Al4CdSb4S in R3m, silicon at the aluminum position, under growth conditions most conducive to the defect, on the 3a site at (0, 0, 0.6) by r2SCAN+rVV10 with HSE06 band edges -> formation energy E_f of the defect with charge +1 for a Fermi level at the top of the valence band 0.07 eV, formation energy E_f of the defect with charge 0 for a Fermi level at the top of the valence band 1.39 eV, formation energy E_f of the defect with charge -1 for a Fermi level at the top of the valence band 3.22 eV